Calculated properties

[HSE] hafnium(IV) oxide (space group Pca2_1), Y–Al defect pair (Y(Hf)–Al(Hf)) (remark: the host may rearrange around Al_Hf–Y_Hf(+1); the host may rearrange around Al_Hf(+1)): complex binding energy (Al(Hf)^{•} + Y(Hf)^{×} -> (Al(Hf)–Y(Hf))^{•}, > 0 is attractive) = 1.37 eV
[PBE0] hafnium zirconate (space group Pc), Ti–La defect pair (Ti(Hf)–La(Hf)), atomically ordered alloy: complex binding energy (La(Hf)^{×} + Ti(Hf)^{×} -> (La(Hf)–Ti(Hf))^{×}, > 0 is attractive) = 0.34 eV, complex binding energy (La(Hf)′ + Ti(Hf)^{×} -> (La(Hf)–Ti(Hf))′, > 0 is attractive) = 0.26 eV, complex binding energy (La(Hf)′ + Ti(Hf)′ -> (La(Hf)–Ti(Hf))′′, > 0 is attractive) = -0.05 eV, complex binding energy (La(Hf)′ + Ti(Hf)′′ -> (La(Hf)–Ti(Hf))′′′, > 0 is attractive) = -0.18 eV